1. trigonal PrAl2Si2 (space group P-3m1): r2SCAN (remark: 4f moments left out) magnetic moment 0.00 μB/formula unit
2. orthorhombic VFe5 (space group Cmmm): PBEsol (remark: another spin order may be lower) magnetic moment 2.73 μB/formula unit
3. rhombohedral Ga2SnO3 (space group R-3): r²SCAN+rVV10 magnetic moment 0.00 μB/formula unit
4. rhombohedral LaFe3IrSb12 (space group R-3): r2SCAN magnetic moment 0.00 μB/formula unit
5. Ba2SrRuO6 (space group R-3): SCAN+rVV10 (remark: not the ground state) magnetic moment 2.0 μB/formula unit
6. orthorhombic Sc2CoAs (space group Pmmn): r2SCAN magnetic moment 0.00 μB/formula unit
7. cubic CoNi3Cu8 (space group Pm-3m): PBE (remark: another spin order may be lower) magnetic moment 1.65 μB/formula unit
8. hexagonal SrBeSi (space group P6_3/mmc): PBE magnetic moment 0.00 μB/formula unit
9. brunogeierite (Fe2GeO4): r²SCAN+U magnetic moment 0.00 μB/formula unit
10. Li5CuSbAs (space group Pmma): r2SCAN magnetic moment 0.00 μB/formula unit
11. orthorhombic Y2Bi4O9 (space group C222): HSE06 magnetic moment 0.00 μB/formula unit
12. monoclinic IrSi2 (space group C2/m): r2SCAN magnetic moment 0.00 μB/formula unit
13. tetragonal Na6Ni2O5 (space group P4_2/mnm): r2SCAN magnetic moment 0.00 μB/formula unit
14. EuNiGe3 (space group I4mm): PBEsol (remark: other calculations of this phase find no net moment) magnetic moment 6.70 μB/formula unit
15. ScRhO3 (space group R-3): r2SCAN magnetic moment 0.00 μB/formula unit
16. pyrochlore KOs2O6: RPBE magnetic moment 0.00 μB/formula unit